Simulation summary

Crystal & Symmetry & Case & Method & Remark & Result \\
\hline
Sc2PdCuAl4 & Amm2 & - & HSE06 hybrid DFT & - & frequency of the lowest Γ-point optical mode (negative values denote imaginary frequencies) 127.1 cm⁻¹ \\
MnV$_{2}$ & I4/mmm & -1.5% biaxial strain in the (110) plane, other dimensions held & PET-OMat-S (machine-learned potential) & - & frequency of the lowest Γ-point optical mode (negative values denote imaginary frequencies) 233.5 cm⁻¹ \\
VInO2 & R-3m & - & r2SCAN meta-GGA & doubtful: the cells may be in different spin or electronic states, so their differences needn't come from the stated change & frequency of the lowest Γ-point optical mode (negative values denote imaginary frequencies) 62.20 cm⁻¹ \\
ZrMnLiS$_{4}$ & Imma & - & PET-OMat-S (machine-learned potential) & doubtful: it relaxed to a cell whose proportions differ from the given one's by over 8% & frequency of the lowest Γ-point optical mode (negative values denote imaginary frequencies) 51.87 cm⁻¹ \\
Na$_{6}$K$_{3}$As$_{2}$P & Immm & +1.5% biaxial strain in the (010) plane & PET-OMat-S (machine-learned potential) & - & frequency of the lowest Γ-point optical mode (negative values denote imaginary frequencies) 32.09 cm⁻¹ \\
D022 Pd$_{3}$Ta & - & +3% biaxial strain in the (001) plane, other dimensions held & HSE06 hybrid DFT & - & frequency of the lowest Γ-point optical mode (negative values denote imaginary frequencies) 89.83 cm⁻¹ \\
InC3O6H3 & R3m & - & DFT (PBEsol) & - & frequency of the lowest Γ-point optical mode (negative values denote imaginary frequencies) 64.90 cm⁻¹; average high-frequency dielectric constant 3.559; polarization-averaged long-wavelength refractive index 1.887; signed birefringence (n$_{ε}$ − n$_{ω}$) -0.024 \\
BiCdMgK$_{3}$O$_{6}$ & C2 & - & HSEsol & - & frequency of the lowest Γ-point optical mode (negative values denote imaginary frequencies) 96.87 cm⁻¹ \\
Ti$_{3}$N & Cmmm & - & r2SCAN meta-GGA & - & frequency of the lowest Γ-point optical mode (negative values denote imaginary frequencies) 175.9 cm⁻¹; e-ph coupling constant 0.354; mean free path l$_{e}$ of conduction electrons at 300 K 5.159 nm \\
Ba$_{2}$CN$_{2}$BrI & Cm & at 6 GPa & DFT (PBEsol) & - & frequency of the lowest Γ-point optical mode (negative values denote imaginary frequencies) 61.85 cm⁻¹; average high-frequency dielectric constant 4.128; polarization-averaged long-wavelength refractive index 2.032 \\
NaCl-type CrC & - & +1.6% biaxial strain in the (110) plane, other dimensions held & r2SCAN meta-GGA & - & frequency of the lowest Γ-point optical mode (negative values denote imaginary frequencies) 376.4 cm⁻¹ \\
TaRbF$_{6}$ & Fm-3m & - & r2SCAN meta-GGA & doubtful: two programs disagree under PBEsol & frequency of the lowest Γ-point optical mode (negative values denote imaginary frequencies) 15.98 cm⁻¹ \\
ZnTe & P6$_{4}$22 & - & WC & - & frequency of the lowest Γ-point optical mode (negative values denote imaginary frequencies) 34.36 cm⁻¹ \\
Zr$_{2}$N$_{2}$Te & P6$_{3}$/mmc & -2% biaxial strain in the (0001) plane & PET-MAD-S 1.6 (machine-learned potential) & - & frequency of the lowest Γ-point optical mode (negative values denote imaginary frequencies) 63.13 cm⁻¹ \\
Rh7Ga & Fm-3m & - & HSE06 hybrid DFT & - & frequency of the lowest Γ-point optical mode (negative values denote imaginary frequencies) 124.1 cm⁻¹ \\
ScCdCuS$_{3}$ & Cm & on the lattice of CuCdGaS3 & HSE06 hybrid DFT & - & frequency of the lowest Γ-point optical mode (negative values denote imaginary frequencies) 42.20 cm⁻¹ \\
Mg3ZnO4 & Pm-3m & - & DFT (PBEsol) & - & frequency of the lowest Γ-point optical mode (negative values denote imaginary frequencies) 182.2 cm⁻¹; κ$_{l}$,avg (300 K) 22.27 W/mK; average κ$_{L}$ at 300 K (isotopically pure) 23.18 W/mK \\
AgZnIn & F-43m & - & r2SCAN meta-GGA & - & frequency of the lowest Γ-point optical mode (negative values denote imaginary frequencies) 106.1 cm⁻¹; e-ph coupling constant 0.783; mean free path l$_{e}$ of conduction electrons at 300 K 8.125 nm \\
BN & Fmm2 & +6.75% shear strain between [001] and [100] & GFN1-xTB (tight binding) & - & frequency of the lowest Γ-point optical mode (negative values denote imaginary frequencies) 633.6 cm⁻¹ \\
Hf3Se2Te4 & P-3m1 & - & r2SCAN+D3(BJ) & - & frequency of the lowest Γ-point optical mode (negative values denote imaginary frequencies) 17.40 cm⁻¹ \\
GaYLi$_{2}$Te$_{4}$ & I-4 & - & r2SCAN meta-GGA & - & frequency of the lowest Γ-point optical mode (negative values denote imaginary frequencies) 43.36 cm⁻¹; average high-frequency dielectric constant 5.665; polarization-averaged long-wavelength refractive index 2.380; signed birefringence (n$_{ε}$ − n$_{ω}$) 0.069 \\
BiZn$_{4}$CsAs$_{2}$ & P4/mmm & at 2 GPa & DFT-LDA & - & frequency of the lowest Γ-point optical mode (negative values denote imaginary frequencies) -45.75 cm⁻¹ \\
NaZnSeH & R-3m & -0.75% biaxial strain in the (11-20) plane & DFT (PBEsol) & - & frequency of the lowest Γ-point optical mode (negative values denote imaginary frequencies) 49.50 cm⁻¹; average high-frequency dielectric constant 5.242; polarization-averaged long-wavelength refractive index 2.289 \\
CdLi$_{2}$I$_{4}$ & P-42m & - & DFT (PBEsol) & - & frequency of the lowest Γ-point optical mode (negative values denote imaginary frequencies) 37.08 cm⁻¹; average high-frequency dielectric constant 3.895; polarization-averaged long-wavelength refractive index 1.974; signed birefringence (n$_{ε}$ − n$_{ω}$) -0.005 \\